Calculated properties

* MgSiB (R3m): r2SCAN Si 3p partial density of states at the Fermi level per eV per Si atom 0.18, B 2p partial density of states at the Fermi level per eV per B atom 0.18
* BiSc6Se5 (C2/m): r2SCAN Se 4p electron count per atom (filled states) 4.7, Se 4p-band center vs. E$_{F}$ (occupied states) -5.22 eV
* Mn3Co (P-1): r2SCAN (remark: metallic, and in good metals electrons carry most of the heat) ratio of bulk to shear moduli (K/G) 1.66, longitudinal sound velocity 5.14 km/s, transverse wave speed c$_{T}$ 2.97 km/s, Debye velocity 3.30 km/s, θ$_{D}$ 418 K, lower limit of lattice thermal conductivity 1.1 W/m-K
* Pt$_{2}$MgCa$_{2}$ (C2/c): r2SCAN imaginary dielectric function ε$_{2}$ (interband only) at 0.5 eV 49, imaginary dielectric function ε$_{2}$ (interband only) at 0.75 eV 54, imaginary dielectric function ε$_{2}$ (interband only) at 1 eV 29, imaginary dielectric function ε$_{2}$ (interband only) at 1.25 eV 19, imaginary dielectric function ε$_{2}$ (interband only) at 1.5 eV 17, imaginary dielectric function ε$_{2}$ (interband only) at 2 eV 14